Compound; Space group; Case; Functional; Result
Lu2MgS4; Fd-3m; -; r²SCAN; "ratio of bulk modulus to shear modulus 2.45; longitudinal sound velocity 4.63 km/s; shear-wave speed c_s 2.38 km/s; average sound velocity 2.67 km/s; Debye temperature θ_D 277 K; minimal lattice thermal conductivity (k_min) 0.64 W/m·K"
LaAgSn₂Te₄; No. 10; -; r²SCAN + SOC; SOC-corrected r2SCAN band gap 0.45 eV
RbPb₂BiCl₈; No. 10; -; r²SCAN+rVV10; "energy above hull (E_hull) 77 meV/atom; energy of cohesion 3.15 eV per atom; volumetric mass density 4.25 g/cc; SOC-corrected formation energy -1.387 eV per atom"
NiAs-type TiTe; P63/mmc; at 1.5 GPa; r²SCAN+D3(BJ)-ATM; "density of states N(E) averaged over approximately E_F ± 0.2 eV 0.670 states/eV per atom; Fermi velocity averaged over the Fermi surface 2.157 10⁵ m/s"